Simulation summary

crystal; symmetry; method; result
Ca2CoIr2; Immm; DFT-r2SCAN; "unit-cell volume 199.8 Å³; number of atoms in the cell 10"
MgZnSn2O6; R3; SevenNet-0 (machine-learned potential); "unit cell volume (hexagonal axes) 354.8 Å³; number of formula units Z 3"
Sc2InN3; P-3m1; DFT (LDA); "unit-cell volume 68.28 Å³; number of atoms in the cell 6; volume per atom 11.38 Å³"
1T-ZrSe2; P-3m1; r2SCANh; "cell volume 80.79 Å³; number of atoms in the cell 3"
GaPOSe3; P1; MACE-MPA-0 (machine-learned potential); "cell volume 152.0 Å³; number of formula units Z 1"
tetragonal Ga4NSbPAs; I-4; r2SCANh; "volume of the conventional unit cell 316.8 Å³; number of atoms in the cell 16"
orthorhombic TiMo; Cmme; PET-OMat-S (machine-learned potential); unit cell volume (8 atoms) 130.5 Å³
rock-salt CaSe; Fm-3m; r2SCAN+D3; "conventional cell volume 205.0 Å³; number of formula units Z 4"